AuSb₂Sn (Cmmm); DFT-PBEsol; cell volume: 201.7 Å³; number of atoms in the cell: 8; volume per atom: 25.22 Å³
Cs₃CuO (P6₃/mmc); PBE+D3(BJ); cell volume: 388.9 Å³; number of formula units Z: 2; volume per atom: 38.89 Å³
CuNb₆P₂ (P6̄2m); DFT-HSE06; cell volume (9 atoms): 142.3 Å³
O₄WY (Cmmm); BEEF-vdW; cell volume (12 atoms): 160.6 Å³; volume per atom: 13.38 Å³
GeInS (R3̄m); rVV10; cell volume (hexagonal axes, Z = 6): 478.0 Å³
AgCu₂H₄Rb (F4̄3m); PET-OMat-S (machine-learned potential); cell volume: 421.6 Å³; number of formula units Z: 4
As₁₂BaCa (Pm); DFT-r2SCAN; cell volume (14 atoms): 346.7 Å³
AsCdPSn (R3m); optB88-vdW; cell volume (hexagonal axes, 12 atoms): 344.1 Å³